| compound | symmetry | theory | result |
|---|---|---|---|
| ordered ZnS0.25Se0.75 | P4/mmm | DFT-LDA | conventional cell volume (8 atoms) 138.5 Å³ |
| WSnO5 | I4mm | PBEsol+U | conventional cell volume 264.5 Å³; number of atoms in the cell 14 |
| TlCrO3 | R3c | DFT (r2SCAN) | conventional cell volume (hexagonal axes, Z = 6) 335.1 Å³ |
| Hf3Ba4O10 | I4/mmm | DFT (PBEsol) | conventional cell volume (34 atoms) 513.3 Å³ |
| Au3CsTe2 | P-3m1 | DFT (r2SCAN) | conventional cell volume 214.9 Å³; number of atoms in the cell 6 |
| MoZr2Ge6 | C222 | r2SCAN+SOC | conventional cell volume (18 atoms) 305.9 Å³; volume per atom 16.99 Å³ |
| Sn2RhNa | I-42d | DFT (r2SCAN) | conventional cell volume 398.2 Å³; number of formula units Z 4; volume per atom 24.89 Å³ |
| NbSiAs | P4/nmm | DFT (PBEsol) | conventional cell volume (Z = 2) 95.10 Å³; volume per atom 15.85 Å³ |
| Ga2TeSe2 | P1 | DFT (PBEsol) | conventional cell volume 265.5 Å³; number of atoms in the cell 10 |
| NbTi2N3 | P-3m1 | DFT (PBEsol) | conventional cell volume 58.26 Å³; number of formula units Z 1 |
| Sc3SbTe2 | C2/c | r2SCAN+rVV10 | conventional cell volume (24 atoms) 604.6 Å³ |
| CuMnSr4O6 | C2/m | DFT (PBEsol) | conventional cell volume 344.2 Å³; number of formula units Z 2 |